Cs2Tl3I2Br3 in C2/m was studied in PBEsol, where its unit-cell volume (20 atoms) equals 850.4 Å³.
Within r2SCAN, TiRuAgAl in No. 119 is found to have a unit-cell volume of 120.7 Å³, a number of formula units Z of 2 and a volume per atom of 15.08 Å³.
Within PET-MAD-S 1.6 (machine-learned potential), Sn5C3Si2 in No. 8 is found to have a unit-cell volume of 400.0 Å³ and a number of atoms in the cell of 20.
Within r2SCAN, Ag2MnV2Se6 in No. 12 is found to have a unit-cell volume of 512.6 Å³ and a number of atoms in the cell of 22.
Within r2SCAN, Mn4Fe2Ga3 in No. 139 is found to have a unit-cell volume of 244.8 Å³, a number of atoms in the cell of 18 and a volume per atom of 13.60 Å³.
Ba3InAs3 in No. 64 was studied in r2SCAN+rVV10, where its unit-cell volume (Z = 8) equals 1916 Å³ and its volume per atom equals 34.21 Å³.
Within r2SCAN, wurtz-stannite Ag2CdSiS4 is found to have a unit-cell volume of 356.0 Å³ and a number of atoms in the cell of 16.
zinc-blende cadmium selenide was studied in PET-OMat-S (machine-learned potential), where its unit-cell volume equals 239.2 Å³ and its number of atoms in the cell equals 8.
Within r2SCAN, KCo4Se4 in No. 139 is found to have a unit-cell volume of 374.4 Å³ and a number of atoms in the cell of 18.
Within SevenNet-l3i5 (machine-learned potential), Li2HOI in Pnma is found to have a unit-cell volume (20 atoms) of 396.4 Å³ and a volume per atom of 19.82 Å³.
TaW in No. 123 was studied in AM05, where its unit-cell volume equals 33.84 Å³ and its number of formula units Z equals 1.
L12 AlCu3 in No. 221 was studied in PET-OMAD-S (machine-learned potential), where its unit-cell volume (4 atoms) equals 47.82 Å³.
NiCu2Sn3 in P63/mmc was studied in r2SCAN, where its unit-cell volume equals 215.5 Å³ and its number of atoms in the cell equals 12.
In5As4Sb in Imm2 was studied in PBEsol, where its unit-cell volume equals 587.8 Å³, its number of formula units Z equals 2 and its volume per atom equals 29.39 Å³.
Within SevenNet-0 (machine-learned potential), SrCaZrRuO6 in No. 82 is found to have a unit-cell volume of 261.6 Å³ and a number of atoms in the cell of 20.
Within r2SCAN, herbertsmithite (Cu3Zn(OH)6Cl2) is found to have a unit-cell volume (hexagonal axes) of 567.5 Å³ and a number of formula units Z of 3.